DFT results

Compound, Space group, Method, Result
YNiCu, P-6m2, r²SCAN, nearest neighbours (Ni–Cu) 2.35 Å; nearest neighbours (Y–Ni) 2.98 Å
C18H17N3O2, #2, r²SCAN+rVV10, nearest neighbours (C–H) 1.08 Å; nearest neighbours (O–N) 1.23 Å; nearest neighbours (C–N) 1.28 Å; nearest neighbours (C–C) 1.38 Å
SnGe6Te8, #148, r²SCAN+rVV10, nearest neighbours (Ge–Te) 2.71 Å; nearest neighbours (Sn–Te) 2.96 Å
La2PtS, #166, r²SCAN+rVV10, nearest neighbours (La–Pt) 2.96 Å; nearest neighbours (La–S) 3.04 Å
Tl4Dy3BiS8, R-3m, r²SCAN+rVV10, nearest neighbours (Dy–S) 2.75 Å; nearest neighbours (Bi–S) 2.81 Å; nearest neighbours (Tl–S) 3.16 Å
La3Rh4Ga4, C2/m, r²SCAN, nearest neighbours (Rh–Ga) 2.46 Å; nearest neighbours (La–Rh) 3.22 Å
VNiRh2, #123, r²SCAN, nearest neighbours (Ni–Rh) 2.59 Å; nearest neighbours (V–Rh) 2.59 Å
C20H28N8Na2NiO6, P-1, r²SCAN+rVV10, nearest neighbours (C–H) 1.08 Å; nearest neighbours (C–N) 1.17 Å; nearest neighbours (C–O) 1.24 Å; nearest neighbours (Ni–O) 2.01 Å; nearest neighbours (Na–O) 2.30 Å